First-principles data

LiAgNiF6 (space group P42nm) by r2SCANh -> volume of the conventional unit cell 205.9 Å³, number of atoms in the cell 18
PbCdSe2 (space group P63mc) by r2SCAN+rVV10 -> cell volume V (Z = 2) 234.7 Å³, volume per atom 29.34 Å³
PtCu₅Al₄ (space group #156) by SevenNet-l3i5 (machine-learned potential) -> unit cell volume 138.2 Å³, number of atoms in the cell 10, volume per atom 13.82 Å³
HfZrSb (space group I4/mmm) by DFT-r2SCAN -> cell volume V (Z = 4) 267.7 Å³, volume per atom 22.31 Å³
tetragonal titanium(II) hydride by DFT-r2SCAN -> cell volume 42.73 Å³, number of formula units Z 2
LaNiAs (space group #194) by vdW-DF-cx -> conventional cell volume 121.0 Å³, number of atoms in the cell 6
Ag₂La₂ON₃ (space group #6) by DFT-PBEsol -> cell volume 115.6 Å³, number of formula units Z 1, volume per atom 14.45 Å³
CaGd2ThAs4 (space group R-3m) by r2SCAN+rVV10 -> unit cell volume (hexagonal axes) 632.2 Å³, number of formula units Z 3
HfZr2TiN4 (space group C2) by DFT-PBEsol -> volume of the conventional unit cell 356.7 Å³, number of formula units Z 4
Ti3Rh5 (space group P4/mmm) by BEEF-vdW -> unit cell volume 120.6 Å³, number of atoms in the cell 8
L12 Fe₃Ga (space group #221) by DFT-r2SCAN -> volume of the unit cell (Z = 1) 48.27 Å³
HfTiSi (space group #62) by DFT-r2SCAN -> volume of the conventional unit cell 206.4 Å³, number of atoms in the cell 12, volume per atom 17.20 Å³